InCrO3 (Pnma) by r2SCAN+U => total spin moment per formula unit 0.00 μB
Co8TiNb2Ta (P3m1, #156) by r²SCAN (remark: doubtful; another spin order may be lower) => total spin moment per formula unit 11.93 μB
Mn2OICl (I4mm) by r²SCAN => total spin moment per formula unit 0.00 μB
Al11Ti5 (I-4m2, #119) by r²SCAN => total spin moment per formula unit 0.00 μB
Zr36VGe17N18 (P-6m2) by r²SCAN (remark: the magnetic order is undecided) => total spin moment per formula unit 2.57 μB
BiZr (Cmcm, #63) by PBE => total spin moment per formula unit 0.00 μB
NaBaLa3O6 (R-3c) by r2SCANh => total spin moment per formula unit 0.00 μB
FeLiCO4 (Pnma, #62) by PBE+U => total spin moment per formula unit 0.00 μB
CaSrGe2O6 (Pmc21, #26) by r²SCAN => total spin moment per formula unit 0.00 μB
RbSb5S8 (Cm, #8) by r2SCAN+rVV10 => total spin moment per formula unit 0.00 μB
NiPdO4 (Fdd2) by r2SCAN+rVV10 => total spin moment per formula unit 0.00 μB
Mg3Ac (Fm-3m, #225) by PBE => total spin moment per formula unit 0.00 μB